## V₂CO (space group R3̄m)
PBE results
cell volume V (hexagonal axes): 111.6 Å³
number of atoms in the cell: 12

## Cd3HgS3Se (space group P4/mmm)
r²SCAN results
cell volume: 170.3 Å³
number of atoms in the cell: 8

## Ti₃Nb₂MoSi₂ (space group C2)
PET-MAD-S 1.6 (machine-learned potential) results
unit-cell volume: 248.0 Å³
number of formula units Z: 2

## BaGeO2(SO4) (space group P21)
r2SCAN+rVV10 results
unit cell volume: 977.8 Å³
number of formula units Z: 8
volume per atom: 13.58 Å³

## MgVFe₄Si₂ (space group P4/mmm)
PBEsol results
volume of the conventional unit cell: 87.52 Å³
number of formula units Z: 1

## V4CoNi3Si4 (space group Pmm2)
r2SCAN+rVV10 results
unit-cell volume (12 atoms): 159.5 Å³

## C₁₂H₁₂Br₄CuN₂ (space group P1̄)
r2SCAN+D3(BJ) results
unit cell volume: 374.1 Å³
number of atoms in the cell: 31

## KLaZr₂O₆ (space group I4̄2m)
r²SCAN results
conventional cell volume (20 atoms): 277.9 Å³

## Ag3AuC4N4S4 (space group Pm)
HSE06 results
unit-cell volume (16 atoms): 356.4 Å³

## HfTiSn (space group P4/nmm)
r²SCAN results
cell volume: 123.5 Å³
number of atoms in the cell: 6
volume per atom: 20.59 Å³

## orthorhombic BiSbSe₃ (space group Pnma)
r2SCAN+rVV10 results
unit cell volume: 560.2 Å³
number of atoms in the cell: 20

## Na₂WO₄ (space group I4̄2m)
PBEsol results
cell volume V: 266.6 Å³
number of formula units Z: 2

## ordered Hf₀.₂₅Ti₀.₇₅N (space group Cmmm)
r²SCAN results
conventional cell volume: 161.1 Å³
number of atoms in the cell: 16

## TiTa₂Ge₂ (space group P4/mbm)
PBEsol results
volume of the conventional unit cell (10 atoms): 160.0 Å³

## Sr2P2Se6 (space group P21/c)
r2SCAN+rVV10 results
unit cell volume: 533.6 Å³
number of formula units Z: 2

## Al₃P₂As (space group I4̄m2)
MACE-MPA-0 (machine-learned potential) results
conventional cell volume (Z = 2): 257.9 Å³